DFT results

Within DFT (r2SCAN), NiPtP in P2<sub>1</sub>/m is found to have a unit-cell volume of 78.78 Å³ and a number of formula units Z of 2.
AgCuIn2Te4 in I-42m was studied in r²SCAN+rVV10, where its unit-cell volume equals 504.5 Å³, its number of atoms in the cell equals 16 and its volume per atom equals 31.53 Å³.
Hf<sub>2</sub>ZrAl in P4/mmm was studied in DFT (r2SCAN), where its unit-cell volume equals 81.72 Å³, its number of atoms in the cell equals 4 and its volume per atom equals 20.43 Å³.
B2 TmZn was studied in OFR2, where its unit-cell volume equals 41.48 Å³, its number of formula units Z equals 1 and its volume per atom equals 20.74 Å³.
Within DFT (PBEsol), Ga<sub>2</sub>SeS in Pmn2<sub>1</sub> is found to have a unit-cell volume of 169.0 Å³ and a number of formula units Z of 2.
Na<sub>4</sub>Pa<sub>3</sub>NbN<sub>8</sub> in R-3m was studied in DFT (r2SCAN), where its unit-cell volume (hexagonal axes, 48 atoms) equals 701.3 Å³ and its volume per atom equals 14.61 Å³.
TlDy4In3Se8 in P-6m2 was studied in r²SCAN+rVV10, where its unit-cell volume equals 447.0 Å³, its number of atoms in the cell equals 16 and its volume per atom equals 27.94 Å³.
Tl<sub>3</sub>HgBr<sub>5</sub> in P4/mmm was studied in r²SCAN+rVV10, where its unit-cell volume (9 atoms) equals 275.8 Å³.
In(SeH)Se in Pna2<sub>1</sub> was studied in r²SCANh, where its unit-cell volume equals 403.4 Å³, its number of formula units Z equals 4 and its volume per atom equals 25.21 Å³.
Within SCAN+rVV10, SnTeSe in Pmn2<sub>1</sub> is found to have a unit-cell volume of 185.7 Å³ and a number of formula units Z of 2.
SnSi<sub>2</sub>O<sub>6</sub> in C222 was studied in DFT (PBEsol), where its unit-cell volume equals 291.9 Å³ and its number of formula units Z equals 2.
niobium pentoxide in Pbam was studied in DFT (PBEsol), where its unit-cell volume (14 atoms) equals 240.8 Å³.
HfMoTe<sub>4</sub> in Pmn2<sub>1</sub> was studied in r²SCAN+D4, where its unit-cell volume equals 353.4 Å³, its number of atoms in the cell equals 12 and its volume per atom equals 29.45 Å³.
ordered In<sub>0.5</sub>Ga<sub>0.5</sub>S in P6<sub>3</sub>mc was studied in vdW-DF-cx, where its unit-cell volume (8 atoms) equals 189.7 Å³.
zinc-blende CdS in F-43m was studied in TPSS, where its unit-cell volume (Z = 4) equals 209.1 Å³.
CuCo<sub>2</sub>Ni in P4/mmm was studied in EAM (force field), where its unit-cell volume equals 44.92 Å³ and its number of formula units Z equals 1.